Computed values

## SrTeO3 (#11)
r2SCAN+rVV10 results
conventional cell volume: 162.0 Å³
number of formula units Z: 2
volume per atom: 16.20 Å³

## B4AlP3As2 (#44)
r2SCAN results
unit cell volume: 281.6 Å³
number of formula units Z: 2
volume per atom: 14.08 Å³

## GeSn2 (#156)
PBEsol results
unit cell volume (Z = 4): 370.2 Å³

## VWRhPt (#47)
mBEEF results
cell volume V (Z = 1): 55.76 Å³

## Mg4SnSSe4 (R3m)
r2SCAN results
volume of the unit cell (hexagonal axes): 641.1 Å³
number of atoms in the cell: 30
volume per atom: 21.37 Å³

## ordered GaP0.5As0.5 (#31)
GFN1-xTB (tight binding) results
conventional cell volume (8 atoms): 185.8 Å³

## ordered Ba0.5Sr0.5NbO3 (#123)
SevenNet-0 (machine-learned potential) results
unit-cell volume (10 atoms): 140.0 Å³

## Zn2SnO4 (#65)
r2SCAN results
unit-cell volume: 164.7 Å³
number of atoms in the cell: 14

## Sc3Bi2 (R-3m)
HSE06 results
volume of the conventional unit cell (hexagonal axes): 811.4 Å³
number of atoms in the cell: 30
volume per atom: 27.05 Å³

## CaMn3O6 (#36)
r2SCAN+U results
unit cell volume: 459.2 Å³
number of formula units Z: 4
volume per atom: 11.48 Å³

## GaAlSe3 (#161)
PBE results
unit cell volume (hexagonal axes): 648.8 Å³
number of atoms in the cell: 30

## Mg3Cu2O5 (#139)
PBE results
volume of the unit cell (20 atoms): 194.4 Å³
volume per atom: 9.722 Å³

## K3CrF7 (P4/mbm)
PBE results
volume of the conventional unit cell (Z = 2): 363.5 Å³
volume per atom: 16.52 Å³

## InAuPdBi (F-43m)
PBE results
cell volume V (Z = 4): 354.7 Å³

## Ca3MgS2O2 (#65)
MACE-MPA-0 (machine-learned potential) results
volume of the unit cell (16 atoms): 291.9 Å³

## RhSi2 (#225)
PET-OMat-S (machine-learned potential) results
unit cell volume: 183.6 Å³
number of formula units Z: 4

## KHSe (#160)
r2SCAN results
unit-cell volume (hexagonal axes): 228.2 Å³
number of formula units Z: 3
volume per atom: 25.36 Å³

## TiAl3-type NbGa3
r2SCAN results
unit cell volume: 125.4 Å³
number of atoms in the cell: 8
volume per atom: 15.67 Å³

## zinc-blende ZnS (F-43m)
PBEsol results
unit cell volume: 153.0 Å³
number of atoms in the cell: 8

## Sr2(CN2)Cl2 (C2/m)
PBE results
volume of the conventional unit cell (Z = 2): 303.8 Å³
volume per atom: 21.70 Å³

## Pt3RhAl4 (#146)
PET-OMat-S (machine-learned potential) results
unit cell volume (hexagonal axes, 24 atoms): 350.0 Å³

## ZnCo2Ga (#225)
MACE-MPA-0 (machine-learned potential) results
unit cell volume (16 atoms): 191.6 Å³
volume per atom: 11.97 Å³

## W3TaFe8 (#156)
EAM (force field) results
volume of the unit cell (12 atoms): 154.3 Å³
volume per atom: 12.86 Å³

## NbVN2 (#59)
MACE-MPA-0 (machine-learned potential) results
unit cell volume (8 atoms): 78.12 Å³